Simulation summary

When D022 HfAl3 in I4/mmm is calculated with DFT-r2SCAN, the ρ(300 K) is 10 μΩ cm. We ran DFT-r2SCAN on BN3Zr4 in #221 and found that its ρ(300 K) is 24 μΩ cm. We ran DFT-PBEsol on BaLuTe2 (barium lutetium telluride) in #166 (fixed BaLaTe2 cell) and found that its ρ(300 K) is 37 μΩ cm. We ran DFT-PBEsol on Ti2C in Pnnm (on the lattice of Sc2C) and found that its ρ(300 K) is 59 μΩ cm. We ran DFT-r2SCAN on Zr6RuTe2 in P-62m and found that its ρ(300 K) is 63 μΩ cm. When Nb2Ga intermetallic in #139 is calculated with DFT-r2SCAN, the ρ(300 K) is 54 μΩ cm. When LiPtAl2 in Fm-3m is calculated with DFT-r2SCAN, the ρ(300 K) is 6 μΩ cm. When HfTiZnCu intermetallic in #99 is calculated with DFT-PBEsol, the ρ(300 K) is 24 μΩ cm. When Sc2RuSi2 (scandium ruthenium silicide) in #12 is calculated with DFT-r2SCAN, the ρ(300 K) is 105 μΩ cm. When RhPd in R-3m is calculated with DFT-PBEsol, the ρ(300 K) is 10 μΩ cm. When Ti2GaGe3 in Amm2 is calculated with DFT-r2SCAN, the ρ(300 K) is 22 μΩ cm. When Hf2MoAu in Fm-3m is calculated with DFT-r2SCAN (remark: doubtful: two programs disagree under PBEsol), the ρ(300 K) is 20 μΩ cm. We ran DFT-r2SCAN on Mg3Pd2In in P4/mmm and found that its ρ(300 K) is 7 μΩ cm. When SrMgZrPt2 intermetallic in #119 is calculated with DFT-r2SCAN, the ρ(300 K) is 49 μΩ cm. We ran DFT-r2SCAN on Hf3NbC2N2 in P-6m2 (on the lattice of Hf3ZrC2N2) and found that its ρ(300 K) is 38 μΩ cm. When Ti7TaC8 in Fm-3m is calculated with PBEsol with spin–orbit coupling, the ρ(300 K) is 14 μΩ cm. We ran DFT-PBEsol on ZrNb2Al intermetallic in #123 and found that its ρ(300 K) is 42 μΩ cm. We ran PBEsol with spin–orbit coupling on CGaTa2 MAX phase in #194 and found that its ρ(300 K) is 20 μΩ cm.